First-principles data

Crystal; Space group; System; Theory; Mean atomic volume [A^3/atom]
tetragonal Be2SSe; I-42d; -1% biaxial strain in the (100) plane; DFT-PBEsol; 15.3